{"formula": "tetragonal PdTa", "sg": "P4/nmm", "xc": "r2SCAN", "density [g/cm³]": 14.56, "energy above competing phases [meV/atom]": -10, "cohesive energy [eV/atom]": 6.40, "states at Fermi level [per eV per atom]": 0.48}
{"formula": "orthorhombic BaLiCl3", "sg": "Cmcm", "xc": "r2SCAN", "density [g/cm³]": 3.37, "energy above competing phases [meV/atom]": 42, "cohesive energy [eV/atom]": 4.06}
{"formula": "rhombohedral TiFe2MnO6", "sg": "R3", "xc": "r²SCAN+U", "density [g/cm³]": 4.92, "energy above competing phases [meV/atom]": 25}
{"formula": "NaOsGe4", "sg": "I4/mcm", "case": "no spin", "xc": "r2SCAN", "density [g/cm³]": 7.06, "cohesive energy [eV/atom]": 4.10, "states at Fermi level [per eV per atom]": 0.36}
{"formula": "monoclinic MnBa2O3", "sg": "C2/c", "xc": "r²SCAN+U", "density [g/cm³]": 5.86, "energy above competing phases [meV/atom]": -20}
{"formula": "DyCoSi", "sg": "Pnma", "xc": "r2SCAN", "density [g/cm³]": 8.37, "energy above competing phases [meV/atom]": 37, "states at Fermi level [per eV per atom]": 0.65}
{"formula": "orthorhombic LuSrAgTe3", "sg": "Cmcm", "xc": "r²SCAN+rVV10", "density [g/cm³]": 6.99, "cohesive energy [eV/atom]": 4.22}
{"formula": "tetragonal MgGd3H4", "sg": "P4/mmm", "xc": "r2SCAN", "density [g/cm³]": 6.32, "energy above competing phases [meV/atom]": 30, "cohesive energy [eV/atom]": 3.44, "states at Fermi level [per eV per atom]": 0.40}